Calculated properties

| formula | space group | theory | result |
|---|---|---|---|
| barium magnesium carbonate | R3m, #160 | r2SCAN | unit cell volume (hexagonal axes, Z = 3) 395.7 Å³ |
| Mg<sub>4</sub>RuZn<sub>3</sub> | P4/mmm, #123 | PBEsol | unit cell volume (8 atoms) 132.6 Å³ |
| V2AsP | Amm2 | PET-OMat-S (machine-learned potential) | unit cell volume (24 atoms) 344.6 Å³ |
| Ni<sub>4</sub>O<sub>5</sub>Zn | Immm, #71 | PET-OMat-S (machine-learned potential) | unit cell volume (20 atoms) 191.6 Å³ |
| K2CeCu2S4 | C2/m, monoclinic | PBEsol | unit cell volume (18 atoms) 391.8 Å³ |
| IrRuSi<sub>2</sub> | Pmn2<sub>1</sub>, #31 | PBE | unit cell volume (Z = 2) 110.7 Å³ |
| ordered ZnS<sub>0.75</sub>Te<sub>0.25</sub> | Cm, #8 | PBE | unit cell volume (16 atoms) 360.0 Å³ |
| ordered HgSn<sub>0.5</sub>Ge<sub>0.5</sub>As<sub>2</sub> | I-4, #82 | LDA | unit cell volume 418.2 Å³; number of atoms in the cell 16 |
| O<sub>30</sub>PdZn<sub>28</sub> | P31m, #157 | r2SCAN | unit cell volume 691.5 Å³; number of atoms in the cell 59; volume per atom 11.72 Å³ |
| Ba<sub>2</sub>O<sub>6</sub>ScU | Fm-3m, #225 | PBE | unit cell volume 626.8 Å³; number of formula units Z 4; volume per atom 15.67 Å³ |
| RuAl2Sn4 | C2 | r2SCAN | unit cell volume 1079 Å³; number of formula units Z 6 |
| Pb<sub>3</sub>Th<sub>5</sub> | P6<sub>3</sub>/mcm, #193 | r2SCAN | unit cell volume (16 atoms) 515.0 Å³ |
| FeSi-type SbZr | - | r2SCAN | unit cell volume (Z = 4) 182.7 Å³ |
| fluorite-type radium fluoride | - | r2SCAN0 | unit cell volume 258.4 Å³; number of atoms in the cell 12; volume per atom 21.53 Å³ |
| AlLiSiTe<sub>4</sub> | I-4, #82 | r2SCAN+rVV10 | unit cell volume (14 atoms) 427.0 Å³ |
| Cd4S3Se | P3m1 | PBEsol | unit cell volume (8 atoms) 204.2 Å³; volume per atom 25.52 Å³ |